First-principles data

When C3H7ClFN (P21/c) is calculated with r2SCAN+rVV10, the effective hole mass parallel to b is 2.1 m₀, the effective mass of holes at 5° to the c-axis is 12 m₀ and the effective hole mass along a direction tilted 5° from the normal to the b–c plane is 44 m₀. When the (100) surface plane of iron silicide (Fe7Si) (I4/mmm) (5.9 Å slab) is calculated with r2SCAN (remark: doubtful: it includes the strain energy of another functional's geometry), the surface energy γ is 2.31 J m⁻². We ran r2SCAN on Gd2Te4O11 (C2/c) and found that its energy offset ΔE to the next same-spin valence band is 0.15 eV. When C8H24N4P4 (I41/a) is calculated with r2SCAN+rVV10, the hole effective mass in the ab plane is 3.5 m₀ and the hole eff. mass (c direction) is 42 m₀.